Computed values

[LDA] Cr3NiO6 (R3) (remark: not the ground state; doubtful): total magnetic moment per formula unit = 8.98 μ_B
[r2SCAN] wurtz-kesterite Li2ZnSnSe4: total magnetic moment per formula unit = 0.00 μ_B
[r2SCAN+D4] rocksalt TmSb (remark: other calculations of this phase find no net moment): total magnetic moment per formula unit = 1.70 μ_B
[r2SCANh] Ca16AuTi15O46(O2) (P1) (remark: the magnetic order is undecided): total magnetic moment per formula unit = 1.00 μ_B
[r2SCAN] LiCuSn (F-43m): total magnetic moment per formula unit = 0.00 μ_B
[r2SCAN] BaSrGdNbO6 (P-1): total magnetic moment per formula unit = 7.0 μ_B
[r2SCAN+rVV10] Bi2O2Te (I4/mmm): total magnetic moment per formula unit = 0.00 μ_B
[r2SCAN] SrNbO2 (R-3): total magnetic moment per formula unit = 0.33 μ_B
[r2SCAN+rVV10] V2S (P4/nmm): total magnetic moment per formula unit = 0.00 μ_B
[r2SCAN] WTe9O30 (R-3): total magnetic moment per formula unit = 0.00 μ_B
[PBE+D3(BJ)] WTi2ReS8 (P-6m2): total magnetic moment per formula unit = 0.48 μ_B
[r2SCAN+rVV10] MgAl2GeN4 (Pmn2_1): total magnetic moment per formula unit = 0.00 μ_B